Lu$_{3}$ScO$_{6}$ (R-3), Lu$_{i}$, at the defect's most favorable μ limit / r2SCAN with HSE06 band edges / formation energy with Fermi level in mid gap: 0.38 eV
BiInV$_{2}$O$_{8}$ (P-3m1) / r2SCAN + SOC / valence spin splitting: 0.00 meV / valence spin splitting coefficient α: 0.00 eV Å / conduction spin splitting: 0.00 meV / conduction spin splitting coefficient α: 0.00 eV Å
SrPd$_{3}$O$_{6}$ (Cmmm) / DFT (r2SCAN) / mean phonon frequency (Sr): 157 cm-1 / mean phonon frequency (Pd): 230 cm-1 / mean phonon frequency (O): 468 cm-1
RbKZnPb (Amm2) / DFT (r2SCAN) / hole mass (along b): 0.66 m_e / hole mass (along a): 0.87 m_e / hole mass (along c): 2.8 m_e
Ca$_{12}$Ni$_{6}$In (Im-3) / DFT (r2SCAN) / energy of formation: -0.09 eV per atom
C$_{13}$H$_{22}$B$_{2}$N$_{2}$Zn (P-1) / r2SCAN+rVV10 / electrons per atom (filled shells, B 2p): 2.9 / band centre from the valence band top (filled shells, B 2p): -0.88 eV / electrons per atom (filled shells, C 2p): 2.9 / band centre from the valence band top (filled shells, C 2p): -3.95 eV
Yb$_{2}$BeSi$_{3}$ (Fmmm) / DFT (r2SCAN) / nearest neighbours (Be–Si): 2.17 Å / nearest neighbours (Yb–Si): 3.01 Å
Sc4SeS5 (C2/m), (201) surface, ending in half a plane of Se over S / DFT (r2SCAN) / outer atoms move out from slab middle (Se): -0.10 Å